Computed values

| formula | space group | system | method | remark | result |
|---|---|---|---|---|---|
| melt-quenched amorphous silicon-oxygen (33.3 at.% Si and 66.7 at.% O) | - | manganese on the silicon site (Mn_{Si}), mean over sites | HSE06 hybrid DFT | this method failed its lab check; a learned potential made the glass; HSE06 spreads holes too much in silica | effective Hubbard correlation energy U of the defect in the 0 charge state 2.13 eV; effective Hubbard correlation energy U of the defect in the -1 charge state 2.60 eV |
| ScGa4AlN6 | P3m1, trigonal | - | r2SCAN+rVV10+SOC | - | me* 0.22 m_e |
| Sr2Pd3AlSn4 | P-4m2 | - | r2SCAN meta-GGA | - | formation enthalpy -0.67 eV per atom |
| C28H22N4O2 | P-1, triclinic | - | r2SCAN+rVV10 | - | m*_DOS (electrons) 8.2 m_e; conduction-band effective DOS at room temperature 5.8e+20 per cm³; energy offset of the second conduction band from the first 0.42 eV; mh* 4.6 m_e; density-of-states mass md* for holes 10 m_e; effective density of states in the valence band at room temperature 8.2e+20 per cm³ |